Computed values

## Na2PbZnO4 (P2/m)
r2SCAN+rVV10 results
total magnetic moment: 0.00 μB/formula unit

## LaAu2 (Imma)
PBEsol results
total magnetic moment per formula unit: 0.00 μB

## GaCsTe<sub>2</sub> (I4/mcm, tetragonal)
r2SCAN+rVV10 results
net magnetic moment: 0.00 μB/formula unit

## TiNbO3 (R-3)
r2SCAN+U results
remark: the magnetic order is undecided
magnetic moment per formula unit: 0.00 μB

## MnMgBaGe<sub>2</sub> (I-4m2, tetragonal)
r²SCAN results
magnetic moment: 0.00 μB/formula unit

## FeSb (Cmcm, orthorhombic)
PBE results
magnetic moment per formula unit: 0.00 μB

## AlInCdO<sub>4</sub> (Cmcm, orthorhombic)
r²SCAN results
net moment per formula unit: 0.00 μB

## OsFe<sub>2</sub>O<sub>6</sub> (Pbcn, orthorhombic)
r2SCAN+U results
magnetic moment: 0.00 μB per formula unit

## NiSr<sub>3</sub>O<sub>4</sub> (Pmmm, orthorhombic)
r²SCAN results
magnetic moment: 0.00 μB/formula unit

## ScAg2NiF7 (Imma)
r²SCAN results
total spin moment: 0.00 μB per formula unit

## BaMg<sub>2</sub>S<sub>3</sub>O<sub>12</sub> (R-3c, rhombohedral)
r²SCAN results
magnetic moment: 0.00 μB per formula unit

## CuCs<sub>2</sub>Cl<sub>4</sub> (I4/mmm, tetragonal)
PBEsol results
remark: another spin order may be lower
total spin moment: 0.54 μB/formula unit

## ZnLa<sub>2</sub>Sb<sub>4</sub> (P-4m2, tetragonal)
PBE results
net magnetic moment: 0.00 μB per formula unit

## Zn<sub>4</sub>Se<sub>3</sub>S (R3m, rhombohedral)
r2SCAN+rVV10 results
net magnetic moment: 0.00 μB per formula unit

## CdP2 (Cmc21)
r2SCAN+rVV10 results
net moment m per formula unit: 0.00 μB

## KBaPt4 (F-43m)
r²SCAN results
magnetic moment: 0.00 μB/formula unit

## VZr<sub>2</sub>HfS<sub>8</sub> (P-4m2, tetragonal)
PBE results
remark: another spin order may be lower
net moment: 1.02 μB/formula unit

## Ga<sub>6</sub>CdAs<sub>4</sub>Se<sub>4</sub> (F-43m, cubic)
r2SCAN+rVV10 results
magnetic moment: 0.00 μB/formula unit

## Mg<sub>4</sub>GeP<sub>4</sub> (P-43m, cubic)
r²SCAN results
net moment: 0.00 μB/formula unit

## MgBe2Te3 (Cc)
r²SCAN results
M<sub>tot</sub>: 0.00 μB per formula unit

## Sc<sub>2</sub>TeO<sub>6</sub> (P321, trigonal)
r²SCAN results
net moment m per formula unit: 0.00 μB

## Ga<sub>31</sub>WSb<sub>24</sub>As<sub>8</sub> (Cm, monoclinic)
r2SCAN+rVV10 results
remark: the magnetic order is undecided
total magnetic moment per formula unit: 1.00 μB

## SrSnGeO5 (C2/c)
r2SCANh results
magnetic moment: 0.00 μB per formula unit

## TcSrSbF (P4/nmm, tetragonal)
r²SCAN results
remark: the magnetic order is undecided
magnetic moment per formula unit: 1.03 μB

## InLiGeSe<sub>4</sub> (I-4, tetragonal)
r2SCAN+rVV10 results
net moment per formula unit: 0.00 μB

## MgCu<sub>3</sub>K<sub>4</sub>F<sub>12</sub> (Cmmm, orthorhombic)
r²SCAN results
total spin moment: 3.0 μB/formula unit

## CaZn4Se4S (Imm2)
HSE06 results
net magnetic moment: 0.00 μB per formula unit

## K2PtCl3F (Amm2)
r²SCAN results
net magnetic moment: 0.00 μB/formula unit

## jamesonite FePb<sub>4</sub>Sb<sub>6</sub>S<sub>14</sub>
r2SCAN+D4 results
remark: in its own antiferromagnetic order
magnetic moment per formula unit: 0.00 μB

## CsKHfO3 (Pnma)
r²SCAN results
total magnetic moment: 0.00 μB per formula unit

## PdNa<sub>2</sub>K<sub>2</sub>H<sub>4</sub> (Cmcm, orthorhombic)
r2SCAN+rVV10 results
total magnetic moment per formula unit: 0.00 μB

## Li2CdSi (R-3m)
r²SCAN results
magnetic moment: 0.00 μB per formula unit